Calculated properties

HSE run on K3CeDy3Se8 (R-3m) (remark: 4f levels left out) finished: calculated minimum vertical gap between the valence and conduction bands = 2.04 eV